Formula  Symmetry  Case  Method  Result
orthorhombic TaCoSi  Pnma, orthorhombic  -  r2SCAN  ΔHf -0.68 eV per atom
rhombohedral Al2NP  R3m, rhombohedral  under biaxial strain of -1.6% in the (0001) plane  vdW-DF-C09  energy relative to the unstrained structure 4.918 meV atom⁻¹; mean in-plane stress σ∥ (positive = tensile) -3.418 GPa
TlMo6S8  R-3  -  r2SCAN  crystal density 5.82 g/cm^3; decomposition energy (negative if stable) 35 meV atom⁻¹; E_coh per atom 4.72 eV per atom; DOS at EF 0.61 per eV per atom
TaMo  Pm-3m  -  PBEsol  bulk modulus K 249 GPa
trigonal Cs4MgC16  P-3m1, trigonal  -  r2SCAN  magnetization M 0.00 μB/atom
Cs2C2O4(CO3)  P21  -  r2SCAN  ΔHf -1.57 eV per atom
rhombohedral Ba3UO6  R-3, rhombohedral  temperature: 300  Boltzmann equation in PET-OMat, on a structure that the potential relaxed and DFT didn't  directionally averaged lattice contribution to the thermal conductivity at 300 K (MLFF + BTE) 3.16 W m-1 K-1; MLIP-BTE lattice thermal conductivity κL in the best-conducting direction at 300 K 3.25 W m-1 K-1; lattice contribution to the thermal conductivity at 300 K, minimized over direction (Boltzmann equation, ML interatomic potential) 2.99 W m-1 K-1; anisotropy factor κ_lat(max)/κ_lat(min) at T = 300 K from the BTE with MLIP force constants 1.09; average lattice thermal conductivity without isotope scattering at 300 K from the Boltzmann transport equation with a machine-learned interatomic potential 3.16 W m-1 K-1; phonon ⟨Γ/ω⟩ at 300 K (MLIP, BTE) 3.1 %
tetragonal RbCo2As2  I4/mmm, tetragonal  -  r2SCAN  volume per atom 20.2 Å3/atom